Simulation summary

We ran r2SCAN+rVV10 on rhombohedral CaGa2Sb2 (R-3m) and found that its conventional cell volume (hexagonal axes, Z = 3) is 412.7 Å³. We ran r2SCAN+rVV10 on CrAl3 (I4/mmm) and found that its conventional cell volume is 117.0 Å³, its number of atoms in the cell is 8 and its volume per atom is 14.62 Å³. We ran r2SCAN+D4 on triclinic Ra2P2PoS5 (P-1) and found that its conventional cell volume (20 atoms) is 575.0 Å³. When tetragonal Ba2NbO4 (I4/mmm) is calculated with r2SCAN meta-GGA, the conventional cell volume is 225.3 Å³, the number of atoms in the cell is 14 and the volume per atom is 16.09 Å³. We ran DFT (PBEsol) on tetragonal TiNi2Si2 (I4/mmm) and found that its conventional cell volume is 126.2 Å³, its number of formula units Z is 2 and its volume per atom is 12.62 Å³. When CsK2Bi2Ta3O12 (R-3m) is calculated with r2SCAN meta-GGA, the conventional cell volume (hexagonal axes) is 1147 Å³ and the number of formula units Z is 3. When Cd4SeTeS2 (Amm2) is calculated with Stillinger-Weber (force field), the conventional cell volume is 442.6 Å³ and the number of formula units Z is 2. When orthorhombic TiNb4 (Fmmm) is calculated with DFT (PBEsol), the conventional cell volume (20 atoms) is 346.0 Å³. When cubic Zr3TaC (Pm-3m) is calculated with HISS, the conventional cell volume (5 atoms) is 93.79 Å³. We ran PBE+U on monoclinic Ba3MnSb2O9 (C2/c) and found that its conventional cell volume is 915.0 Å³ and its number of atoms in the cell is 60. When Li2Sn2O5 (Ccc2) is calculated with rigid-ion Morse (force field), the conventional cell volume (Z = 4) is 565.1 Å³. We ran r2SCAN meta-GGA on cubic Rb4H3I (Pm-3m) and found that its conventional cell volume (8 atoms) is 306.3 Å³. We ran r2SCAN+D4 on tetragonal Ba2OPo (P4/nmm) and found that its conventional cell volume (Z = 2) is 264.7 Å³ and its volume per atom is 33.08 Å³. When orthorhombic Cs2PaO3 (Cmcm) is calculated with r2SCAN+rVV10, the conventional cell volume (Z = 4) is 581.0 Å³. We ran r2SCAN meta-GGA on TiVMn (Imma) and found that its conventional cell volume is 172.7 Å³ and its number of atoms in the cell is 12. We ran DFT (PBEsol) on orthorhombic Sc2Co4MgZn (Amm2) and found that its conventional cell volume is 211.3 Å³, its number of atoms in the cell is 16 and its volume per atom is 13.21 Å³.